Simulation summary

| Compound | Symmetry | Method | L* value | a* (CIELAB colour) | Colour coordinate b* | CIE 1976 a,b chroma |
|---|---|---|---|---|---|---|
| rhombohedral Ti₂Al₄C₅ | R-3m, No. 166 | r²SCAN | 64 | 8 | 9 | 12 |